Calculated properties

Pd6AgBi2 (C2/m) / DFT (r2SCAN) / Fermi-level density of states: 0.39 per eV per atom
ScZn₂Si (P4/mmm, tetragonal) / DFT (r2SCAN) / C11: 193 GPa / C12: 67.1 GPa / C13: 46.1 GPa / C33: 170 GPa / C44: 75.1 GPa / C66: 80.5 GPa
Na₂BaMn(PO₄)₂ (P3̄m1, trigonal) / r²SCAN+U / magnitude of the Ba quadrupole coupling constant: 75.0 MHz / maximum barium nuclear quadrupole resonance (NQR) frequency: 37.5 MHz / principal component of the electric field gradient at the manganese site: -0.50 ×10²¹ V/m² / asymmetry parameter η of the Mn EFG tensor: 0.00 / magnitude of the Mn quadrupole coupling constant: 3.95 MHz / maximum manganese nuclear quadrupole resonance (NQR) frequency: 1.19 MHz
BiI₃ (bismuth(III) iodide) (P3̄1m, trigonal) / r²SCAN+rVV10 and r²SCAN / Fröhlich coupling constant α for electrons: 1.58 / e⁻ polaron binding energy: 25 meV / electron effective mass including polaronic renormalisation: 0.54 m_e / average LO phonon energy: 16 meV
Y6FeSi2S14 (P3) / DFT (r2SCAN) (remark: the magnetic order is undecided) / highest magnetic moment on any atom: 3.41 μB / μ_0M_s: 0.10 T / energy by which FM order is favored over the best competing order: -1 meV per magnetic atom
TaRu₂Ti (Fm3̄m, cubic) / hybrid DFT (HSE06) / DOS within ~0.2 eV of EF: 0.502 states/eV per atom / mean Fermi velocity ⟨vF⟩: 4.850 10⁵ m/s
HgCd₃SeTe₃ (R3m, rhombohedral) / hybrid DFT (HSE06) / electron band mass: 0.06 m_e
Ga₂Ti₅O₃ (P3m1, trigonal) / DFT (r2SCAN) / magnetization M: 0.00 μB/atom
LaPdGa₄ (Cmcm, orthorhombic) / DFT (r2SCAN) / ε2^inter(3 eV): 12 / ε2^inter(5 eV): 7.1
amorphous Hf₃₃.₃₃O₆₆.₆₇, Be on the Hf site / hybrid DFT (HSE06) (remark: this method failed its lab check; a learned potential made the glass) / σ[ε(0/-1)] over sites, level referenced to the VBM: 0.23 eV / σ[ε(-1/-2)] over sites, level referenced to the VBM: 0.39 eV / σ[ε(0/-2)] over sites, level referenced to the VBM: 0.19 eV
Li2DyYS4 (P2/m) / DFT (r2SCAN) / principal component of the electric field gradient at the yttrium site: 1.03 ×10²¹ V/m² / asymmetry parameter η of the Y EFG tensor: 0.02
NaLa₂TlTe₄ (P2/m, monoclinic), Co on the Tl site, 1/4 substitution / r²SCAN+rVV10 / total magnetic moment per cell: 2 μB / largest local magnetic moment (spin contribution): 1.896 μB